First-principles data

| Compound | Space group | Theory | Remark | Result |
|---|---|---|---|---|
| Sc6GaAl | Amm2, no. 38 | PET-OMAD-S (machine-learned potential) | - | unit-cell volume 329.8 Å³; number of formula units Z 2 |
| In5P4As | R-3m | DFT-PBEsol | - | cell volume (hexagonal axes) 622.9 Å³; number of formula units Z 3 |
| Sr2Ag5Ga5 | Pmmm, no. 47 | DFT-r2SCAN | - | conventional cell volume 243.6 Å³; number of formula units Z 1 |
| UO3 | Cmcm, no. 63 | DFT-r2SCAN | - | cell volume 641.3 Å³; number of formula units Z 8 |
| K2AuBrCl3 | Amm2, no. 38 | HSEsol | - | cell volume V (Z = 2) 418.4 Å³; volume per atom 29.88 Å³ |
| Na2Bi2Ga2O7 | P-3, no. 147 | DFT-r2SCAN | - | unit-cell volume (Z = 1) 205.3 Å³; volume per atom 15.79 Å³ |
| Pd4SeS7 | R3, no. 146 | DFT-r2SCAN | - | unit cell volume (hexagonal axes) 637.7 Å³; number of formula units Z 3 |
| calcite-type GaBO3 | - | DFT (LDA) | - | cell volume (hexagonal axes) 249.9 Å³; number of atoms in the cell 30; volume per atom 8.330 Å³ |
| TaSnS3Se | Pm, no. 6 | rev-vdW-DF2 | - | unit-cell volume 138.3 Å³; number of formula units Z 1 |
| fcc Ni | - | r²SCAN, at 300 K with vibrations | - | unit cell volume (4 atoms) 42.56 Å³; volume per atom 10.64 Å³ |
| Na2S2O7 | C2, no. 5 | DFT-r2SCAN | - | cell volume (22 atoms) 295.2 Å³; volume per atom 13.42 Å³ |
| Cu3Si | Pm-3m, no. 221 | DFT-PBEsol | - | unit-cell volume 46.16 Å³; number of atoms in the cell 4; volume per atom 11.54 Å³ |
| FePd6Au | P4/mmm, no. 123 | PET-OMat-S (machine-learned potential) | - | unit cell volume 122.4 Å³; number of atoms in the cell 8 |
| Ra3SrTi4O12 | I4mm, no. 107 | r²SCAN+rVV10 | - | volume of the conventional unit cell 526.4 Å³; number of atoms in the cell 40 |
| InSb-I | - | DFT-r2SCAN | - | unit cell volume 281.7 Å³; number of formula units Z 4; volume per atom 35.22 Å³ |
| Na3In2Sb3 | Cmcm | r²SCAN+rVV10 | - | unit cell volume 957.4 Å³; number of atoms in the cell 32; volume per atom 29.92 Å³ |
| Sc3Pd2In4 | P-6 | DFT-PBEsol | - | cell volume V (Z = 1) 178.9 Å³ |
| Ti4CoAg | P4/mmm, no. 123 | DFT-r2SCAN | - | unit cell volume (6 atoms) 94.56 Å³; volume per atom 15.76 Å³ |
| Hf4ZrN4 | I4/m, no. 87 | optB88-vdW | - | unit cell volume 234.6 Å³; number of formula units Z 2; volume per atom 13.03 Å³ |
| Zr2Be2SiB | Pmmn | DFT-r2SCAN | - | cell volume 157.6 Å³; number of formula units Z 2; volume per atom 13.13 Å³ |
| NiAs-type TiSb | - | SevenNet-l3i5 (machine-learned potential) | - | cell volume V (4 atoms) 88.81 Å³ |
| B19 TiNi | - | SevenNet-l3i5 (machine-learned potential) | doubtful: it relaxed to a cell whose proportions differ from the given one's by over 8% | unit cell volume 53.68 Å³; number of atoms in the cell 4; volume per atom 13.42 Å³ |
| TaVN2 | Pmm2 | SCAN | - | cell volume V 38.66 Å³; number of atoms in the cell 4; volume per atom 9.665 Å³ |
| NaTcO(PO4) | Pna21, no. 33 | DFT-r2SCAN | - | conventional cell volume 392.6 Å³; number of formula units Z 4; volume per atom 12.27 Å³ |
| GaAlNP | P3m1, no. 156 | B1WC | - | unit cell volume 60.79 Å³; number of formula units Z 1; volume per atom 15.20 Å³ |
| W5Cu | Cmmm, no. 65 | PET-OMat-S (machine-learned potential) | - | volume of the conventional unit cell 188.2 Å³; number of atoms in the cell 12 |
| Ti2BiAs | R-3m, no. 166 | DFT-r2SCAN | - | cell volume (hexagonal axes, Z = 3) 242.3 Å³ |
| Ti6TlInN2 | P4/mmm, no. 123 | PET-OMAD-S (machine-learned potential) | - | cell volume (10 atoms) 143.3 Å³ |
| CsK2Rb2F5 | C2/m, no. 12 | DFT-r2SCAN | - | unit cell volume 437.1 Å³; number of formula units Z 2; volume per atom 21.85 Å³ |
| MgSc5Se6 | C2/m | PET-OMat-S (machine-learned potential) | - | volume of the conventional unit cell (24 atoms) 496.3 Å³ |
| ThAsS | P4/nmm, no. 129 | DFT-r2SCAN | - | conventional cell volume (6 atoms) 135.4 Å³ |
| Sr2Mg2Ag3AuZn2 | C2, no. 5 | PET-MAD-S 1.6 (machine-learned potential) | - | unit cell volume 454.2 Å³; number of formula units Z 2 |